With r²SCAN, we obtain for Sr<sub>6</sub>Au<sub>5</sub>Sn (space group #71) a permittivity at 633 nm (ε1) of -7.1 and a permittivity at 633 nm (ε2) of 6.1.
With r²SCAN, we obtain for La<sub>2</sub>Pd<sub>12</sub>Sb<sub>7</sub> (space group #147) a states at the Fermi level per eV per atom of its element (La 5d) of 0.53, a states at the Fermi level per eV per atom of its element (La 4f) of 0.073, a states at the Fermi level per eV per atom of its element (Pd 4d) of 0.21, a states at the Fermi level per eV per atom of its element (Sb 5s) of 0.029 and a states at the Fermi level per eV per atom of its element (Sb 5p) of 0.36.
With r²SCAN, we obtain for L12 CoNi<sub>3</sub> a density of 9.16 g/cm³, an energy above competing phases of 29 meV/atom, a cohesive energy of 4.66 eV/atom and a states at Fermi level of 1.27 per eV per atom.
With r²SCAN, we obtain for Ti4IrS8 (space group C2/m) a plasma frequency of 2.18 eV, a rms Fermi velocity of 2.55 ×10⁵ m/s, a resistivity times mean free path of 28.2 ×10⁻¹⁶ Ω m², a lowest plasma frequency of 1.81 eV, a highest plasma frequency of 2.53 eV and a resistivity times mean free path along best axis of 21.5 ×10⁻¹⁶ Ω m².
Calculations on C<sub>5</sub>H<sub>8</sub>ClNO<sub>3</sub> (space group #19) with r2SCAN+rVV10 shifted to the HSE06 gap yield a refractive index at long wavelengths of 1.59, an electronic permittivity of 2.54, a refractive index at 589 nm of 1.61, a birefringence at long wavelengths of 0.047, a birefringence at 589 nm of 0.049 and a Abbe number of 55.
With r²SCAN, we obtain for Y<sub>3</sub>In (space group #221) a mean Bader charge (Y) of 0.77 e and a mean Bader charge (In) of -2.31 e.
With r2SCAN+rVV10, we obtain for AgSBr<sub>3</sub> (space group #2) a states at the Fermi level per eV per atom of its element (Ag 4d) of 0.38, a states at the Fermi level per eV per atom of its element (S 3p) of 0.13 and a states at the Fermi level per eV per atom of its element (Br 4p) of 0.28.
Calculations on substitutional W on the Ge site (W<sub>Ge</sub>) in stannite copper zinc germanium sulfide (1/4 substitution) with HSEsol (remark: doubtful: differences from other cells or methods may come from unequal k-meshes, smearings or other settings) yield a largest spin moment on one atom of 1.366 μB.